First-principles data

r2SCAN meta-GGA gives Hf4Ni3Rh (space group Pmm2) a bulk modulus of 165 GPa.

r2SCAN meta-GGA gives AuSc6S4 (space group Cmcm) a resistivity times mean free path along worst axis of 36.0 ×10⁻¹⁶ Ω m².

DFT (PBEsol) gives rock salt cadmium selenide (+2% equibiaxial strain in (001), other strain components zero) a lowest optical phonon at the zone centre (negative if imaginary) of 68.09 cm⁻¹.

r2SCAN meta-GGA predicts that the Fe6GeSi (101) surface (space group P4/mmm) (2 Fe termination above 2 Fe and GeSi and, on the other side, 2 Fe termination above GeSi) has a mean surface energy of 2.21 J/m² and a mean tensile surface stress averaged over directions of 1.2 N/m.

r2SCAN meta-GGA predicts that lanthanum monogermanide (LaGe) (space group Cmcm) has a percent change of axes for 1 percent of volume (a) of 0.21, a percent change of axes for 1 percent of volume (b) of 0.54 and a percent change of axes for 1 percent of volume (c) of 0.25.

HSE06 hybrid DFT predicts that Hf2(AsO4)2(SO4) (space group Cc) has a calculated band gap of 6.9 eV.

r2SCAN meta-GGA gives the (101) surface of MgGa2SiN4 (space group I-42m) (ending in half a plane of Mg over N, from the bulk band edges) a surface electron affinity of 2.2 eV.

r2SCAN meta-GGA predicts that LaBN2 (space group P-1) (temp. 600 K) has a lattice thermal conductivity within one 100 nm grain (a) of 1.7 W/(m K), a lattice thermal conductivity within one 100 nm grain (b) of 1.5 W/(m K) and a lattice thermal conductivity within one 100 nm grain (c) of 2.0 W/(m K).

r2SCAN meta-GGA predicts that Au5Sb (space group C2/m) has a states at the Fermi level of 0.29 per eV per atom.

r²SCAN+rVV10 predicts that Ba3LuYS6 (space group R-3c) has an electrons per atom (filled shells, Ba 5p) of 6.0, a band centre from the valence band top (filled shells, Ba 5p) of -11.82 eV, an electrons per atom (filled shells, Lu 5d) of 2.1, an electrons per atom (filled shells, Lu 4f) of 14, a band centre from the valence band top (filled shells, Lu 4f) of -3.21 eV and an electrons per atom (filled shells, Y 4d) of 1.8.

HSE06 hybrid DFT gives MgSi10C10 (space group R3m) a volume of 10 Å³/atom.

r2SCAN meta-GGA predicts that Fe3Ni12Rh (space group P4/mmm) has a net magnetic moment of 1.2 μB/atom.

r2SCAN meta-GGA gives BaInP (space group Pnma) a lattice constant a of 7.707 Å, a lattice constant b of 5.030 Å, a lattice constant c of 9.413 Å, a density of 5.154 g/cm³, a mean distance to the nearest neighbour of 2.807 Å and a mean distance from P to its 2 nearest neighbours of 2.667 Å.

B3LYP predicts that CdZn15Ga8O16N8 (space group P1) has a formation energy of -1.2 eV/atom.

N12-SX gives Ge2Ga2S5 (space group P-3m1) a density of states within about 0.2 eV of the Fermi level of 0.053 states/eV per atom.

r²SCAN+U predicts that MgV4O10·4H2O (space group P-1) has an elastic constant (C44) of 16.1 GPa, an elastic constant (C55) of 16.5 GPa, an elastic constant (C66) of 31.0 GPa, an elastic constant (C14) of 5.3 GPa, an elastic constant (C15) of 1.9 GPa and an elastic constant (C16) of -1.3 GPa.